DFT (LDA) run on CoSb2O6 (P-31m) (remark: not the ground state) finished: calculated gap between filled and empty levels = 0.000 eV
DFT-PBEsol run on Ga₇As₂Sb₅ (I-4m2), neutral Sb vacancy (site 2 of 3), supercell size: 28 atoms finished: calculated gap between filled and empty levels = 0.000 eV
DFT-HSE06 run on Rb₂PdF₃Cl (Amm2) finished: calculated gap between filled and empty levels = 3.618 eV
DFT-HSE06 run on Ag₂Te₂Se (P-1), Pb-for-Ag substitution (next to 3 Ag and 5 Te), 1 out of 12 finished: calculated gap between filled and empty levels = 0.000 eV
DFT-HSE06 run on ordered In₀.₆Al₀.₄P₀.₈Sb₀.₂ (Cm), neutral Al vacancy (next to 1 P and 3 Sb), supercell size: 30 atoms finished: calculated gap between filled and empty levels = 0.000 eV
r²SCAN+rVV10+SOC run on In₄Ga₃Sb₇ (R3) finished: calculated gap between filled and empty levels = 0.000 eV
SOGGA11 run on ordered MoSe₁.₅Te₀.₅ (R3m), neutral Mo-on-Te antisite, supercell size: 24 atoms finished: calculated gap between filled and empty levels = 0.000 eV
DFT-PBEsol run on MgB4 (Pnma), Cr substituting for Mg, 1 in 8 finished: calculated gap between filled and empty levels = 0.000 eV
DFT-PBEsol run on Ac2MnNiO6 (C2/m), neutral Ni-on-Mn antisite, 40-atom cell (remark: doubtful: the moment doesn't fit the electron count, so bands are partly filled on this k-mesh) finished: calculated gap between filled and empty levels = 0.000 eV
DFT-HSE06 run on Ca₄NiO₆ (R-3c), Co-for-Ni substitution, 1 out of 4 finished: calculated gap between filled and empty levels = 2.722 eV, net spin moment of the cell = 1 μB, largest spin moment on one atom = 1.080 μB
DFT-PBEsol run on Ca₉Sn₃O₂ (P-3m1), Cd-for-Ca substitution (14-fold site), 1 out of 18 finished: calculated gap between filled and empty levels = 0.000 eV
DFT-PBEsol run on Ga₆AlAs₆Sb (R3m) finished: calculated gap between filled and empty levels = 0.000 eV
DFT-PBEsol run on GaAl3As3Sb (Amm2) finished: calculated gap between filled and empty levels = 0.106 eV
GW (G₀W₀@r²SCAN) run on CsSbCl₆ (cesium hexachloroantimonate) (R-3), neutral Cl vacancy, supercell size: 32 atoms finished: calculated gap between filled and empty levels = 2.490 eV